{"formula": "cubic pyrochlore calcium pyrotantalate", "case": "temperature: 300 K", "xc": "DFT (r2SCAN)", "phonon thermal conductivity [W m⁻¹ K⁻¹]": 3.4, "phonon thermal conductivity of the isotopically pure crystal [W m⁻¹ K⁻¹]": 3.4, "lattice contribution to the thermal conductivity with 100 nm grains [W m⁻¹ K⁻¹]": 2.8, "lattice heat diffusivity [mm²/s]": 1.3, "C_V per unit volume [MJ/(m³ K)]": 2.52, "anharmonic phonon line width in % of frequency (heat-capacity-weighted average)": 3.7}
{"formula": "BaGeAs2", "sg": "I-42d", "case": "temperature: 300 K", "xc": "r²SCAN+rVV10", "lattice thermal conductivity along the a axis [W m⁻¹ K⁻¹]": 0.94, "κ_ph ∥ b [W m⁻¹ K⁻¹]": 0.94, "c-axis lattice thermal conductivity [W m⁻¹ K⁻¹]": 0.57}
{"formula": "Ba2Zr3O8", "sg": "C2/m", "case": "at 300 K", "xc": "DFT (r2SCAN)", "phonon thermal conductivity [W m⁻¹ K⁻¹]": 4.7, "phonon thermal conductivity of the isotopically pure crystal [W m⁻¹ K⁻¹]": 4.7, "lattice contribution to the thermal conductivity with 100 nm grains [W m⁻¹ K⁻¹]": 3.1, "lattice heat diffusivity [mm²/s]": 2.4, "C_V per unit volume [MJ/(m³ K)]": 2.00, "anharmonic phonon line width in % of frequency (heat-capacity-weighted average)": 2.6}
{"formula": "Mg4Te3S", "sg": "Pmn21", "case": "at 300 K", "xc": "r²SCAN+rVV10", "phonon thermal conductivity [W m⁻¹ K⁻¹]": 6.6, "phonon thermal conductivity of the isotopically pure crystal [W m⁻¹ K⁻¹]": 6.9, "lattice contribution to the thermal conductivity with 100 nm grains [W m⁻¹ K⁻¹]": 3.1, "lattice heat diffusivity [mm²/s]": 5.2, "C_V per unit volume [MJ/(m³ K)]": 1.26, "anharmonic phonon line width in % of frequency (heat-capacity-weighted average)": 0.98}